[r²SCAN+rVV10] cuprous aluminum tetrabromide (CuAlBr₄) (space group P4̄2c, no. 112): phonon free energy F_ph(50 K) = 26 meV per atom, phonon free energy F_ph(100 K) = 19 meV per atom, phonon free energy F_ph(200 K) = -9 meV per atom, phonon free energy F_ph(298 K) = -47 meV per atom, phonon free energy F_ph(600 K) = -207 meV per atom, phonon free energy F_ph(1000 K) = -479 meV per atom
[r2SCAN] Ag₂TeSeS₂ (space group Cc, no. 9): m_e* at 4° from [101̄] = 0.37 m_0, effective electron mass in the b direction = 0.39 m_0, m_e* at 5° from [101] = 1.7 m_0
[HSE06] Nd₂GeB₂O₈ (space group Pbcn, no. 60) (remark: 4f levels left out): computed smallest direct gap = 6.56 eV
[r2SCAN] monoclinic zinc diarsenide, (100) facet, outermost layer ZnAs, subsurface 2 As, from the bulk band edges: valence band maximum below the vacuum level = 4.46 eV
[MACE-MPA-0 (machine-learned potential)] PbSi4O9 (space group C2): average volume per atom = 11.5 Å³/atom
[r²SCAN with HSE06 band edges] ordered ZnSe₀.₂₅S₀.₇₅ (space group R3m, no. 160), point defect S_Zn, Wyck. 3a, frac. coords. 0 0 0.5, most defect-favoring growth limit (remark: further charges may be stable): formation energy for E_F in the middle of the band gap = 2.85 eV
[r2SCAN] Bi2MoO6 (space group Pca21), (100) surface, ending in O over half a plane of O, Mo, 2 Bi, half a plane of O and 3 O, from the bulk band edges: valence band maximum below the vacuum level = 6.27 eV
[r2SCAN] LaYSn (space group I4/mmm): mean Bader atomic volume of lanthanum = 28.6 Å3, mean Bader atomic volume of yttrium = 23.0 Å3, mean Bader atomic volume of tin = 45.9 Å3
[r²SCANh] CrKr₂F₁₀ (space group R3̄m, no. 166): computed smallest direct gap = 1.96 eV, computed E_g (with SOC) = 1.88 eV, D_calc = 2.81 g/cm3, formation energy with respect to competing phases = 30 meV per atom
[r2SCAN] Rh₉Ni₂Co (space group P4/mmm, no. 123): partial DOS of Co 3d states at E_F per eV and Co atom = 0.67, partial DOS of Ni 3d states at E_F per eV and Ni atom = 0.68, partial DOS of Rh 4d states at E_F per eV and Rh atom = 0.88
[PBEsol] OsIr₂O₆ (space group P4₂/mnm, no. 136): ΔH_f = -0.94 eV atom⁻¹
[r2SCAN] Pd₅Si₃ (space group C2/c, no. 15): electron occupation of the 4d subshell per palladium atom = 9.3, normalized first moment of the occupied Pd 4d projected density of states about E_F = -3.94 eV, electron occupation of the 3p subshell per silicon atom = 2.7, normalized first moment of the occupied Si 3p projected density of states about E_F = -4.44 eV
[r2SCAN] Ga₆Ba₄O₁₂S (space group I4̄3m, no. 217): electron occupation of the 5p subshell per barium atom = 5.9, normalized first moment of the occupied Ba 5p projected density of states about the VBM = -11.13 eV, electron occupation of the 4s subshell per gallium atom = 0.5, normalized first moment of the occupied Ga 4s projected density of states about the VBM = -6.16 eV, electron occupation of the 4p subshell per gallium atom = 0.8, normalized first moment of the occupied Ga 4p projected density of states about the VBM = -3.62 eV
[r²SCAN shifted to the HSE06 gap] K₂GeS₆O₂₁ (space group P3̄, no. 147): refractive index extrapolated to infinite wavelength = 1.56, clamped-ion dielectric permittivity ε(∞) = 2.44, refractive index n (λ = 589 nm) = 1.57, optical birefringence (λ → ∞) = 0.014, Δn(589 nm) = 0.014, Abbe coefficient = 72
[PBEsol] ordered In₀.₂₅Ga₀.₇₅Sb (space group P4̄m2, no. 115): bulk modulus B = 49 GPa
[r2SCAN] Mg2Pd (space group P6222): principal plasma energy ratio ħω_p,mid/ħω_p,max = 0.96, flat-surface solar absorptance = 29 %, daylight transmittance at a film thickness of 10 nm = 31 %, localised surface plasmon Q factor (−ε_1/ε_2) for 300 nm light = 0.67, 300 nm reflectivity = 52 %, absolute reflectance anisotropy between polarizations at 300 nm = 2 points